DFT results

Y2Al5N7 in R-3m; PET-MAD-S 1.6 (machine-learned potential); cell volume (hexagonal axes, Z = 3) 420.8 Å³
NaSbVO4 in P4322; PBE+U; cell volume (28 atoms) 372.1 Å³
WTa3SSe7 in P3m1; rev-vdW-DF2; cell volume (12 atoms) 257.3 Å³; volume per atom 21.44 Å³
NiPd3In8 in Pm-3m; DFT (r2SCAN); cell volume (Z = 1) 254.7 Å³
MgPbF4 in P4/mmm; DFT (LDA); cell volume 77.65 Å³; number of formula units Z 1; volume per atom 12.94 Å³
L21 ScNi2In; TPSS; cell volume 240.4 Å³; number of formula units Z 4; volume per atom 15.03 Å³
Cs2RbAu3Sb2 in R-3m; r2SCAN+rVV10; cell volume (hexagonal axes) 847.0 Å³; number of formula units Z 3; volume per atom 35.29 Å³
SrLaPrCo2ThO8 in P4mm; r2SCAN+U; cell volume (14 atoms) 199.1 Å³; volume per atom 14.22 Å³